{"compound": "Lu3ScSe3O4", "space_group": "Amm2", "system": "on the lattice of Lu3ScS3O4", "method": "r2SCAN", "remark": "doubtful", "polarization-averaged long-wavelength refractive index": 3.445}
{"compound": "Be2SSe", "space_group": "I-42d", "method": "PBEsol", "polarization-averaged long-wavelength refractive index": 2.408, "birefringence (n_e − n_o)": 0.001}